Calculated properties

glassy Co–Zr–B (69 at.% Co, 7 at.% Zr and 24 at.% B) by DFT-r2SCAN (remark: a learned potential made the glass; this method failed its lab check) -> phonon thermal conductivity at 300 K 0.84 W/mK
RbMgAuTe2 (space group Cmme) by DFT-r2SCAN (remark: doubtful) -> direction-averaged hole mass m<sub>h</sub> (harmonic mean) 0.641 m₀